Computed values

| Crystal | System | Theory | Remark | Result |
|---|---|---|---|---|
| B impurity on a mixed (Ge,Si) site at the interface between NiSi0.5Ge0.5(010) and Si0.5Ge0.5(001) | 0.81×10¹⁴ per cm² | r²SCAN | an idealized interface; this method failed its lab check | dopant energy at the interface relative to that in bulk Si0.5Ge0.5 -0.84 eV; dopant energy at the interface relative to that in bulk NiSi0.5Ge0.5 -0.96 eV |
| Ni in place of Ti at the interface of C54-TiSi2(311) on Si(111) | 1.3×10¹⁴ per cm² | r²SCAN | another sort of site lies lower; the contact is strongly strained; an idealized interface; this method failed its lab check | interface segregation energy relative to bulk C54-TiSi2 -1.56 eV |
| substitutional P on the N site at the Al0.25Ga0.75N/GaN(0001) interface | 0.71×10¹⁴ per cm² | r²SCAN | - | dopant energy at the interface relative to that in bulk GaN -0.02 eV; dopant energy at the interface relative to that in bulk Al0.25Ga0.75N -0.31 eV; shift in band alignment of Al0.25Ga0.75N with respect to GaN -0.05 eV |
| Pt_Co at the CoSi2(001)/Si(001) interface with 0.5 ML Co | 1.69×10¹⁴ per cm² | HSE06 | the contact is strongly strained; an idealized interface; the same calculation in r2SCAN failed its lab check | dopant energy at the interface relative to that in bulk CoSi2 -0.15 eV |
| substitutional Pb on Ge or Si sites at the Si0.5Ge0.5/Ge(001) interface | 1.55×10¹⁴ per cm² | r²SCAN | the alloy is an ordered stand-in | interface segregation energy E_seg with respect to bulk Ge -0.02 eV; dopant energy at the interface relative to that in bulk Si0.5Ge0.5 -0.06 eV; site energy inside Si0.5Ge0.5 with respect to that inside Ge 0.04 eV; band line-up shift (Si0.5Ge0.5 minus Ge) 0.00 eV |
| Na as an interstitial at the interface of Si on Si0.75Ge0.25(001) | 1.66×10¹⁴ per cm² | HSE06 | the alloy is an ordered stand-in | dopant energy at the interface relative to that in bulk Si0.75Ge0.25 0.01 eV; interface segregation energy E_seg with respect to bulk Si -0.15 eV; partitioning energy (bulk Si minus bulk Si0.75Ge0.25) 0.16 eV |